Simulation summary

When Pb₄LuSb₃O₁₃ [R3m] is calculated with r²SCAN, the hole effective mass in the ab plane is 2.1 m_e.